[r²SCAN] Zr2AuGa2 [P4/mbm]: compression modulus = 135 GPa
[r²SCAN+rVV10] ordered Zr0.25Ti0.75Se2 [R-3m]: electric field gradient (EFG) Vzz at zirconium nuclei = -3.36 ×10²¹ V/m², asymmetry parameter of the electric field gradient at Zr = 0.00, magnitude of CQ(Zr) = 14.3 MHz, maximum zirconium nuclear quadrupole resonance (NQR) frequency = 4.28 MHz, electric field gradient (EFG) Vzz at titanium nuclei = -1.96 ×10²¹ V/m², asymmetry parameter of the electric field gradient at Ti = 0.11
[r²SCAN] Co2Rh5Ir2 [C2/m]: worst-axis resistivity scaling figure of merit ρ0 × λ = 14.1 ×10⁻¹⁶ Ω m²
[GGA-PBEsol] Mg2LaCu [F-43m]: heat of formation = -0.07 eV atom⁻¹
[r²SCAN] CaLa3Ru [Pm-3m]: electric field gradient (EFG) Vzz at calcium nuclei = 0.00 ×10²¹ V/m², electric field gradient (EFG) Vzz at lanthanum nuclei = 2.74 ×10²¹ V/m², asymmetry parameter of the electric field gradient at La = 0.00, magnitude of CQ(La) = 13.7 MHz, maximum lanthanum nuclear quadrupole resonance (NQR) frequency = 2.93 MHz, electric field gradient (EFG) Vzz at ruthenium nuclei = 0.00 ×10²¹ V/m²
[r²SCAN+rVV10] RbLuPo2 [R-3m]: number of electrons in occupied 6p states per Po atom = 4.8, centre of gravity of the occupied Po 6p states with respect to the top of the valence band = -1.94 eV
[r²SCAN] ordered TiGe0.5Si1.5 [Pmmn], T = 300 K: cubic anharmonicity of the forces at classical thermal amplitudes as a percentage of the harmonic term = 14, percentage share of four-phonon interactions in the scattering of heat-conducting phonons = 6, percentage of κ_lat carried by phonon coherences = 1
[r²SCAN+U] CoP4O12 [P-1]: average net Bader charge per Co atom = 1.94 e, average net Bader charge per P atom = 3.87 e, average net Bader charge per O atom = -1.45 e